When LaIrGe (P213) is calculated with r2SCAN, the energy above hull is 0.0 meV/atom, the cohesive energy is 5.92 eV/atom, the states at Fermi level is 0.28 per eV per atom, the unenhanced Sommerfeld coefficient is 1.95 mJ/(mol K²), the density is 9.73 g/cm³ and the formation energy with spin-orbit coupling is -0.931 eV/atom.

When tetragonal Ca5GaPt2 (I4/mcm) is calculated with r2SCAN, the energy above hull is 1 meV/atom, the cohesive energy is 3.84 eV/atom, the states at Fermi level is 0.25 per eV per atom, the unenhanced Sommerfeld coefficient is 4.72 mJ/(mol K²), the density is 5.15 g/cm³ and the formation energy with spin-orbit coupling is -0.730 eV/atom.

When Ta5Nb2V (Pbam) is calculated with r2SCAN, the energy above hull is 47 meV/atom, the cohesive energy is 7.15 eV/atom, the states at Fermi level is 1.16 per eV per atom, the unenhanced Sommerfeld coefficient is 21.92 mJ/(mol K²), the density is 13.42 g/cm³ and the formation energy with spin-orbit coupling is 0.012 eV/atom.

We ran r2SCAN on orthorhombic BiCaMg14 (Amm2) and found that its energy above hull is 99 meV/atom, its cohesive energy is 1.81 eV/atom, its states at Fermi level is 0.38 per eV per atom, its unenhanced Sommerfeld coefficient is 14.4 mJ/(mol K²), its density is 2.56 g/cm³ and its formation energy with spin-orbit coupling is -0.037 eV/atom.

When Ni9Pt2Sb (P4/mmm) is calculated with r2SCAN, the energy above hull is 36 meV/atom, the cohesive energy is 4.72 eV/atom, the states at Fermi level is 1.12 per eV per atom, the unenhanced Sommerfeld coefficient is 31.8 mJ/(mol K²), the density is 11.89 g/cm³ and the formation energy with spin-orbit coupling is -0.073 eV/atom.

When orthorhombic GeRu4V3 (Pmmm) is calculated with r2SCAN, the energy above hull is 39 meV/atom, the cohesive energy is 5.72 eV/atom, the states at Fermi level is 0.86 per eV per atom, the unenhanced Sommerfeld coefficient is 16.16 mJ/(mol K²) and the density is 9.75 g/cm³.

When NiSeTe (kitkaite, P-3m1) is measured, the density is 7.19 g/cm³ (from lattice constants, X-ray). We ran r2SCAN on orthorhombic NiSeTe (Pmn2_1) and found that its energy above hull is 47 meV/atom, its cohesive energy is 3.38 eV/atom, its states at Fermi level is 0.07 per eV per atom, its unenhanced Sommerfeld coefficient is 0.51 mJ/(mol K²), its density is 6.97 g/cm³ and its formation energy with spin-orbit coupling is -0.224 eV/atom.

When hexagonal CrFe3Nb2 (P6_3/mmc) is calculated with r2SCAN, the energy above hull is 46 meV/atom, the cohesive energy is 5.04 eV/atom, the states at Fermi level is 0.70 per eV per atom, the unenhanced Sommerfeld coefficient is 9.90 mJ/(mol K²) and the density is 8.21 g/cm³.

When monoclinic Ga3La3Pt (C2/m) is calculated with r2SCAN, the energy above hull is 66 meV/atom, the cohesive energy is 4.56 eV/atom, the states at Fermi level is 0.72 per eV per atom, the unenhanced Sommerfeld coefficient is 11.83 mJ/(mol K²), the density is 7.65 g/cm³ and the formation energy with spin-orbit coupling is -0.845 eV/atom.

When ZrZn2Ge (P4/mmm) is calculated with r2SCAN, the energy above hull is 42 meV/atom, the cohesive energy is 3.54 eV/atom, the states at Fermi level is 0.28 per eV per atom, the unenhanced Sommerfeld coefficient is 2.68 mJ/(mol K²) and the density is 7.46 g/cm³.

When orthorhombic In9Rh4Zr11 (Cmmm) is calculated with r2SCAN, the energy above hull is 28 meV/atom, the cohesive energy is 5.02 eV/atom, the states at Fermi level is 0.47 per eV per atom, the unenhanced Sommerfeld coefficient is 26.6 mJ/(mol K²) and the density is 8.16 g/cm³.

We ran r2SCAN on orthorhombic Cu5Zn (Cmmm) and found that its energy above hull is 3 meV/atom, its cohesive energy is 3.54 eV/atom, its states at Fermi level is 0.28 per eV per atom, its unenhanced Sommerfeld coefficient is 4.02 mJ/(mol K²) and its density is 9.02 g/cm³.